Computed values

At the r²SCAN level, MgCa₂O₃ [No. 164] shows a frequency of the lowest Γ-point optical mode (negative values denote imaginary frequencies) of 166.3 cm-1, an average ε∞ of 3.453, a polarization-averaged long-wavelength refractive index of 1.858 and an optical anisotropy Δn (ne − no) of -0.001.
At the HSE06 level, Sr₂AsI [No. 166] shows a frequency of the lowest Γ-point optical mode (negative values denote imaginary frequencies) of 52.55 cm-1.
At the PET-OMat-S (machine-learned potential) level, AlFe₂Nb [No. 123] shows a frequency of the lowest Γ-point optical mode (negative values denote imaginary frequencies) of 159.4 cm-1.
According to PET-MAD-S 1.6 (machine-learned potential), Sn₂ZrSc₃ [No. 115] has a frequency of the lowest Γ-point optical mode (negative values denote imaginary frequencies) of 88.85 cm-1.
According to PBEsol, ScY2N3 [Immm] has a frequency of the lowest Γ-point optical mode (negative values denote imaginary frequencies) of 41.57 cm-1.
At the SevenNet-0 (machine-learned potential) level, Al₂NiFe [No. 123] shows a frequency of the lowest Γ-point optical mode (negative values denote imaginary frequencies) of 170.2 cm-1.
At the MACE-MPA-0 (machine-learned potential) level, Al₂In₂SbAs₃ [No. 115] ([001] axis strained by +1.5%, remaining dimensions unchanged) shows a frequency of the lowest Γ-point optical mode (negative values denote imaginary frequencies) of 43.03 cm-1.
According to HSE06, ZnRuHf₂ [No. 225] has a frequency of the lowest Γ-point optical mode (negative values denote imaginary frequencies) of 97.56 cm-1.
At the PBEsol level, Ga₃AlAs₃Bi [No. 160] (remark: metallic, and in good metals electrons carry most of the heat; the lattice part leaves out scattering by electrons, so may be too high) shows a frequency of the lowest Γ-point optical mode (negative values denote imaginary frequencies) of 31.48 cm-1, an orientation-averaged phonon thermal conductivity at 300 K of 9.357 W/m·K, a κ_lat ⊥ c at 300 K of 12.09 W/m·K and a mean phonon thermal conductivity κph at 300 K, excluding phonon-isotope scattering of 9.447 W/m·K.
At the HSE06 level, ZnAgRhY [No. 216] shows a frequency of the lowest Γ-point optical mode (negative values denote imaginary frequencies) of 77.17 cm-1.
At the PBEsol level, CuNa₅Sb₂ [No. 166] shows a frequency of the lowest Γ-point optical mode (negative values denote imaginary frequencies) of 36.98 cm-1.
According to PBEsol, pyrite-type MgO₂ ([001] axis strained uniaxially by -3%) has a frequency of the lowest Γ-point optical mode (negative values denote imaginary frequencies) of 212.5 cm-1.
Experimentally, CaO2 (tetragonal, I4/mmm) has a refractive index of 1.895 (at 589 nm). According to r²SCAN+D3(BJ), CaO2 [Pa-3] has a frequency of the lowest Γ-point optical mode (negative values denote imaginary frequencies) of 118.9 cm-1, an average ε∞ of 3.031, a polarization-averaged long-wavelength refractive index of 1.741 and an optical anisotropy Δn (ne − no) of 0.000.
According to PBEsol, Mo₃NbZr₂ [No. 166] has a frequency of the lowest Γ-point optical mode (negative values denote imaginary frequencies) of 158.3 cm-1, a ρph(300 K) in the ab plane of 14.63 uOhm cm, a phonon-limited electrical resistivity ρc at 300 K of 17.88 uOhm cm, an electron-phonon coupling strength λ of 0.313 and an electron mean free path (EMFP) at 300 K of 8.231 nm.
According to PBEsol, PbCdSSe [P3m1] has a frequency of the lowest Γ-point optical mode (negative values denote imaginary frequencies) of 40.59 cm-1, an average ε∞ of 9.569, an orientation-averaged phonon thermal conductivity at 300 K of 2.467 W/m·K, a κ_lat ⊥ c at 300 K of 2.723 W/m·K, a mean phonon thermal conductivity κph at 300 K, excluding phonon-isotope scattering of 2.484 W/m·K and a polarization-averaged long-wavelength refractive index of 3.093.
At the PBEsol level, Rb2TiCl4Br2 [I4/mmm] shows a frequency of the lowest Γ-point optical mode (negative values denote imaginary frequencies) of 19.64 cm-1, an average ε∞ of 3.698, a polarization-averaged long-wavelength refractive index of 1.923 and an optical anisotropy Δn (ne − no) of 0.090.
According to rVV10, TiTeH2 [R-3m] (on the lattice of HfTeH2) has a frequency of the lowest Γ-point optical mode (negative values denote imaginary frequencies) of -212.6 cm-1.
According to PBEsol, InZn₅Ge [No. 123] has a frequency of the lowest Γ-point optical mode (negative values denote imaginary frequencies) of 40.46 cm-1.
At the r²SCAN level, GaLiS₂ [No. 122] (in the unit cell of LiAlS₂) shows a frequency of the lowest Γ-point optical mode (negative values denote imaginary frequencies) of 122.0 cm-1, an average ε∞ of 4.579, a polarization-averaged long-wavelength refractive index of 2.140 and an optical anisotropy Δn (ne − no) of 0.058.
According to rVV10, KSnFI2 [P21/m] (+3% biaxial strain in the (001) plane) has a frequency of the lowest Γ-point optical mode (negative values denote imaginary frequencies) of 32.95 cm-1.
According to PBEsol, SnZnPbMgTe₄ [No. 10] has a frequency of the lowest Γ-point optical mode (negative values denote imaginary frequencies) of 25.62 cm-1.
At the HSE06 level, CaRuO4 [I41/a] shows a frequency of the lowest Γ-point optical mode (negative values denote imaginary frequencies) of 89.80 cm-1.
At the r²SCAN level, Ca2Pd3Si [R-3m] shows a frequency of the lowest Γ-point optical mode (negative values denote imaginary frequencies) of 82.17 cm-1.
According to MACE-MPA-0 (machine-learned potential), InFeF₆ [No. 148] (remark: not the ground state) has a frequency of the lowest Γ-point optical mode (negative values denote imaginary frequencies) of 71.40 cm-1.